DFT results

## Y3In [P6_3/mmc]
DFT-r2SCAN results
number of electrons outside the atoms per formula unit: 0.27

## Sr3Pd2 [R-3]
DFT-r2SCAN results
number of electrons outside the atoms per formula unit: 0.05

## Ca6Al2O [C2/m]
DFT-r2SCAN results
number of electrons outside the atoms per formula unit: 0.54

## Zr3Ni [P4/mmm]
DFT-r2SCAN results
number of electrons outside the atoms per formula unit: 0.12

## Sr6TeS4 [Cmcm]
r²SCAN+rVV10 results
number of electrons outside the atoms per formula unit: 0.37

## Ba6Ag2O [P2_1/c]
DFT-r2SCAN results
number of electrons outside the atoms per formula unit: 0.10

## Ca6Pb2N [Fm-3m]
DFT-r2SCAN results
number of electrons outside the atoms per formula unit: 0.51